Compound	Space group	Functional	Result
Be2Nb2O7	P-1	HSE06 hybrid DFT	computed electronic band gap 4.57 eV
PtRh3Ba2Sb4	P-4m2	r2SCAN meta-GGA	average net Bader charge per Ba atom 1.28 e; average net Bader charge per Rh atom -0.70 e; average net Bader charge per Pt atom -0.89 e; average net Bader charge per Sb atom 0.11 e